Simulation summary

BLYP+D3(BJ) predicts that orthorhombic Sr6SiGeO2 [Imm2] has a conventional cell volume of 503.0 Å³ and a number of formula units Z of 2. PBEsol gives tetragonal AgCuAl3 [I4mm] a volume of the conventional unit cell (10 atoms) of 150.2 Å³. PET-OMAD-S (machine-learned potential) predicts that GaAlP2 [Cm] has a volume of the conventional unit cell of 487.0 Å³, a number of formula units Z of 6 and a volume per atom of 20.29 Å³. PET-MAD-S 1.6 (machine-learned potential) predicts that orthorhombic PbSn2Te3 [Immm] has a volume of the unit cell of 401.4 Å³ and a number of atoms in the cell of 12. PBE predicts that trigonal LiCr2F6 [P-31c] has a unit cell volume of 202.7 Å³ and a number of atoms in the cell of 18. PET-OMAD-S (machine-learned potential) predicts that tetragonal SrSc3Zn2 [P4/mmm] has a conventional cell volume (Z = 1) of 138.6 Å³ and a volume per atom of 23.10 Å³. SevenNet-l3i5 (machine-learned potential) gives hexagonal K5LiSe3 [P-62m] a volume of the unit cell (9 atoms) of 318.4 Å³. r²SCAN predicts that tetragonal Sc5FeZn4 [P4/mmm] has a conventional cell volume (Z = 1) of 177.4 Å³ and a volume per atom of 17.74 Å³. r²SCAN predicts that orthorhombic CsRbGa2As2O7 [Imm2] has a unit cell volume (26 atoms) of 502.3 Å³. r²SCAN gives orthorhombic SrCuScS3 [Cmcm] a unit-cell volume of 481.4 Å³ and a number of formula units Z of 4. LDA predicts that tetragonal Sn2GeC [I-42d] has a unit cell volume of 338.5 Å³, a number of atoms in the cell of 16 and a volume per atom of 21.16 Å³. r²SCAN gives Eu5Al9 [R-3m] a unit-cell volume (hexagonal axes) of 972.7 Å³ and a number of atoms in the cell of 42. r2SCANh gives orthorhombic Ga16Al16SbAs31 [Fmm2] a volume of the conventional unit cell of 5857 Å³ and a number of formula units Z of 4. r²SCAN predicts that tetragonal Rh4Cu [I4/m] has a volume of the unit cell of 133.5 Å³, a number of atoms in the cell of 10 and a volume per atom of 13.35 Å³. SevenNet-0 (machine-learned potential) predicts that tetragonal LaCa [P4/mmm] has a conventional cell volume of 79.11 Å³, a number of atoms in the cell of 2 and a volume per atom of 39.56 Å³. PBEsol gives monoclinic ScC2 [C2/m] a volume of the conventional unit cell (Z = 4) of 130.3 Å³. PBEsol gives orthorhombic Ta4CrMn [Amm2] a cell volume V of 184.0 Å³ and a number of formula units Z of 2. r2SCAN+rVV10 gives Rb2LiLaCl6 [Fm-3m] a volume of the conventional unit cell (Z = 4) of 1162 Å³. LDA predicts that SrMgS2 [Pmmn] has a cell volume of 177.7 Å³ and a number of formula units Z of 2. PET-OMat-S (machine-learned potential) predicts that hexagonal MoSiC2 [P63mc] has a unit-cell volume of 92.92 Å³ and a number of formula units Z of 2. MACE-MPA-0 (machine-learned potential) predicts that HfGe2SiO8 [C2/m] has a cell volume V of 237.3 Å³ and a number of formula units Z of 2. revPBE gives Na2CuAgCo4O8 [P-1] a unit cell volume of 163.1 Å³ and a number of formula units Z of 1. r²SCAN predicts that hexagonal KPuO2(CO3) [P63/mmc] has a unit cell volume of 223.2 Å³ and a number of atoms in the cell of 16. r2SCAN+D3(BJ) gives monoclinic Sb2Te2S [C2/m] a cell volume of 298.2 Å³ and a number of atoms in the cell of 10. r²SCAN gives Ta2Co [I4/mcm] a conventional cell volume of 183.5 Å³ and a number of atoms in the cell of 12. r2SCAN+rVV10 predicts that PdZr6Cl15 [Im-3m] has a unit cell volume of 1090 Å³ and a number of formula units Z of 2. PBEsol predicts that tetragonal FeCuAl [P4/nmm] has a unit cell volume (6 atoms) of 71.56 Å³. r2SCAN+D3(BJ) predicts that monoclinic C4H4N6S2 [C2/c] has a volume of the unit cell (Z = 4) of 729.8 Å³ and a volume per atom of 11.40 Å³. PBEsol gives trigonal CaMn2PAs [P3m1] a volume of the conventional unit cell of 91.19 Å³, a number of formula units Z of 1 and a volume per atom of 18.24 Å³. HSE06 predicts that orthorhombic ZnGeP2 [Pmn21] has a volume of the conventional unit cell of 162.0 Å³ and a number of atoms in the cell of 8. PBEsol gives monoclinic Ni8CuAu [C2/m] (remark: doubtful: it relaxed to a cell whose proportions differ from the given one's by over 8%) a unit-cell volume (Z = 2) of 223.6 Å³. PBE predicts that Pb2BiTaO6 [P4/mmm] has a unit cell volume of 157.2 Å³, a number of atoms in the cell of 10 and a volume per atom of 15.72 Å³.